At the r2SCAN level, ScMn₅Al₇ (space group Imm2) shows a 44 component of the elastic stiffness tensor in Voigt notation of 58.3 GPa, a 55 component of the elastic stiffness tensor in Voigt notation of 64.1 GPa and a 66 component of the elastic stiffness tensor in Voigt notation of 63.8 GPa.
According to r2SCAN, RbGa₇ (space group R-3m) has a 11 component of the elastic stiffness tensor in Voigt notation of 77.1 GPa, a 12 component of the elastic stiffness tensor in Voigt notation of 47.6 GPa, a 13 component of the elastic stiffness tensor in Voigt notation of 17.6 GPa, a 33 component of the elastic stiffness tensor in Voigt notation of 91.2 GPa, a 44 component of the elastic stiffness tensor in Voigt notation of 26.1 GPa and a 14 component of the elastic stiffness tensor in Voigt notation of -2.5 GPa.
At the r2SCAN level, LaBi2O4F (space group P4/mmm) (remark: elastically unstable) shows a 11 component of the elastic stiffness tensor in Voigt notation of 169 GPa, a 12 component of the elastic stiffness tensor in Voigt notation of 76.5 GPa, a 13 component of the elastic stiffness tensor in Voigt notation of 37.0 GPa, a 33 component of the elastic stiffness tensor in Voigt notation of 134 GPa, a 44 component of the elastic stiffness tensor in Voigt notation of -61.9 GPa and a 66 component of the elastic stiffness tensor in Voigt notation of 70.4 GPa.
According to r2SCAN, SrHfSi₂O₇ (space group P2₁/c) has a 46 component of the elastic stiffness tensor in Voigt notation of -12.2 GPa.
At the r2SCAN level, Bi₆GaNb₃O₁₈ (space group P1) shows a 44 component of the elastic stiffness tensor in Voigt notation of 50.7 GPa, a 55 component of the elastic stiffness tensor in Voigt notation of 59.5 GPa, a 66 component of the elastic stiffness tensor in Voigt notation of 43.8 GPa, a 14 component of the elastic stiffness tensor in Voigt notation of -6.1 GPa, a 15 component of the elastic stiffness tensor in Voigt notation of -5.4 GPa and a 16 component of the elastic stiffness tensor in Voigt notation of 4.8 GPa.
According to r2SCAN, SrRh₂ (space group Fd-3m) has a 11 component of the elastic stiffness tensor in Voigt notation of 168 GPa, a 12 component of the elastic stiffness tensor in Voigt notation of 93.0 GPa and a 44 component of the elastic stiffness tensor in Voigt notation of 43.7 GPa.
According to r2SCAN, Er₃Pt (space group Pnma) has a 11 component of the elastic stiffness tensor in Voigt notation of 102 GPa, a 12 component of the elastic stiffness tensor in Voigt notation of 43.7 GPa, a 13 component of the elastic stiffness tensor in Voigt notation of 51.7 GPa, a 22 component of the elastic stiffness tensor in Voigt notation of 76.1 GPa, a 23 component of the elastic stiffness tensor in Voigt notation of 48.0 GPa and a 33 component of the elastic stiffness tensor in Voigt notation of 101 GPa.
At the r2SCAN level, BaZn2(SeO3)2Cl2 (space group R-3m) (remark: elastically unstable) shows a 11 component of the elastic stiffness tensor in Voigt notation of 118 GPa, a 12 component of the elastic stiffness tensor in Voigt notation of 52.2 GPa, a 13 component of the elastic stiffness tensor in Voigt notation of 29.2 GPa, a 33 component of the elastic stiffness tensor in Voigt notation of 79.4 GPa, a 44 component of the elastic stiffness tensor in Voigt notation of -1.8 GPa and a 14 component of the elastic stiffness tensor in Voigt notation of 3.6 GPa.
According to r2SCAN+U, CoP2O6 (space group C2/c) has a 46 component of the elastic stiffness tensor in Voigt notation of -7.2 GPa.
According to r2SCAN, MgHf₃N (space group Cmcm) has a 11 component of the elastic stiffness tensor in Voigt notation of 290 GPa, a 12 component of the elastic stiffness tensor in Voigt notation of 73.9 GPa, a 13 component of the elastic stiffness tensor in Voigt notation of 79.6 GPa, a 22 component of the elastic stiffness tensor in Voigt notation of 185 GPa, a 23 component of the elastic stiffness tensor in Voigt notation of 69.9 GPa and a 33 component of the elastic stiffness tensor in Voigt notation of 205 GPa.
At the r2SCAN level, AgSnO(AsO4) (space group C2/c) shows a 44 component of the elastic stiffness tensor in Voigt notation of 17.2 GPa, a 55 component of the elastic stiffness tensor in Voigt notation of 68.1 GPa, a 66 component of the elastic stiffness tensor in Voigt notation of 35.4 GPa, a 15 component of the elastic stiffness tensor in Voigt notation of 23.5 GPa, a 25 component of the elastic stiffness tensor in Voigt notation of 5.2 GPa and a 35 component of the elastic stiffness tensor in Voigt notation of -22.3 GPa.
At the r2SCAN+rVV10 level, C₆H₆CdINO₃ (space group P-1) shows a 45 component of the elastic stiffness tensor in Voigt notation of 0.2 GPa, a 46 component of the elastic stiffness tensor in Voigt notation of 0.4 GPa and a 56 component of the elastic stiffness tensor in Voigt notation of 1.9 GPa.
At the r2SCAN level, SrNiAl₉ (space group P6₃/mmc) shows a 11 component of the elastic stiffness tensor in Voigt notation of 119 GPa, a 12 component of the elastic stiffness tensor in Voigt notation of 48.2 GPa, a 13 component of the elastic stiffness tensor in Voigt notation of 49.4 GPa, a 33 component of the elastic stiffness tensor in Voigt notation of 179 GPa and a 44 component of the elastic stiffness tensor in Voigt notation of 54.1 GPa.
At the r2SCAN level, SrMgAg₂Al₂ (space group P-3m1) shows a 11 component of the elastic stiffness tensor in Voigt notation of 128 GPa, a 12 component of the elastic stiffness tensor in Voigt notation of 43.4 GPa, a 13 component of the elastic stiffness tensor in Voigt notation of 21.7 GPa, a 33 component of the elastic stiffness tensor in Voigt notation of 89.3 GPa, a 44 component of the elastic stiffness tensor in Voigt notation of 23.5 GPa and a 14 component of the elastic stiffness tensor in Voigt notation of 2.6 GPa.
At the r2SCAN level, HgTeO3 (space group P-1) shows a 24 component of the elastic stiffness tensor in Voigt notation of 4.7 GPa, a 25 component of the elastic stiffness tensor in Voigt notation of 2.6 GPa, a 26 component of the elastic stiffness tensor in Voigt notation of -0.6 GPa, a 34 component of the elastic stiffness tensor in Voigt notation of 1.4 GPa, a 35 component of the elastic stiffness tensor in Voigt notation of -1.3 GPa and a 36 component of the elastic stiffness tensor in Voigt notation of 0.7 GPa.
According to r2SCAN, Y3Ga3Si2 (space group Cmcm) has a 44 component of the elastic stiffness tensor in Voigt notation of 45.2 GPa, a 55 component of the elastic stiffness tensor in Voigt notation of 66.3 GPa and a 66 component of the elastic stiffness tensor in Voigt notation of 55.0 GPa.
At the r2SCAN level, HfPd₂Au₄ (space group C2/m) shows a 11 component of the elastic stiffness tensor in Voigt notation of 210 GPa, a 12 component of the elastic stiffness tensor in Voigt notation of 152 GPa, a 13 component of the elastic stiffness tensor in Voigt notation of 123 GPa, a 22 component of the elastic stiffness tensor in Voigt notation of 216 GPa, a 23 component of the elastic stiffness tensor in Voigt notation of 152 GPa and a 33 component of the elastic stiffness tensor in Voigt notation of 226 GPa.
According to r2SCAN, Ca₂YGaO (space group P4/mmm) has a 11 component of the elastic stiffness tensor in Voigt notation of 139 GPa, a 12 component of the elastic stiffness tensor in Voigt notation of 27.6 GPa, a 13 component of the elastic stiffness tensor in Voigt notation of 37.2 GPa, a 33 component of the elastic stiffness tensor in Voigt notation of 145 GPa, a 44 component of the elastic stiffness tensor in Voigt notation of 63.3 GPa and a 66 component of the elastic stiffness tensor in Voigt notation of 51.2 GPa.
According to r2SCAN, K2LiAlP2 (space group Ibam) has a 11 component of the elastic stiffness tensor in Voigt notation of 70.7 GPa, a 12 component of the elastic stiffness tensor in Voigt notation of 18.9 GPa, a 13 component of the elastic stiffness tensor in Voigt notation of 7.8 GPa, a 22 component of the elastic stiffness tensor in Voigt notation of 45.3 GPa, a 23 component of the elastic stiffness tensor in Voigt notation of 17.3 GPa and a 33 component of the elastic stiffness tensor in Voigt notation of 82.6 GPa.
According to r2SCAN, silver bichromate (Ag₂Cr₂O₇) (space group C2/m) has a 46 component of the elastic stiffness tensor in Voigt notation of 0.5 GPa.
According to r2SCAN, TiNbSbO₆ (space group P-1) has a 24 component of the elastic stiffness tensor in Voigt notation of 31.9 GPa, a 25 component of the elastic stiffness tensor in Voigt notation of -1.3 GPa, a 26 component of the elastic stiffness tensor in Voigt notation of -1.9 GPa, a 34 component of the elastic stiffness tensor in Voigt notation of 33.1 GPa, a 35 component of the elastic stiffness tensor in Voigt notation of 0.2 GPa and a 36 component of the elastic stiffness tensor in Voigt notation of -1.0 GPa.
At the r2SCAN+rVV10 level, CuC4ONH7Cl (space group C2/m) shows a 11 component of the elastic stiffness tensor in Voigt notation of 18.6 GPa, a 12 component of the elastic stiffness tensor in Voigt notation of 10.8 GPa, a 13 component of the elastic stiffness tensor in Voigt notation of 15.6 GPa, a 22 component of the elastic stiffness tensor in Voigt notation of 16.9 GPa, a 23 component of the elastic stiffness tensor in Voigt notation of 9.1 GPa and a 33 component of the elastic stiffness tensor in Voigt notation of 29.2 GPa.
At the r2SCAN level, CaZrTi2O7 (space group C2) shows a 44 component of the elastic stiffness tensor in Voigt notation of 40.7 GPa, a 55 component of the elastic stiffness tensor in Voigt notation of 54.2 GPa, a 66 component of the elastic stiffness tensor in Voigt notation of 44.1 GPa, a 15 component of the elastic stiffness tensor in Voigt notation of 10.5 GPa, a 25 component of the elastic stiffness tensor in Voigt notation of 32.3 GPa and a 35 component of the elastic stiffness tensor in Voigt notation of 5.7 GPa.
At the r2SCAN level, Ba₈SrCa₂ (space group C2/m) shows a 46 component of the elastic stiffness tensor in Voigt notation of -0.1 GPa.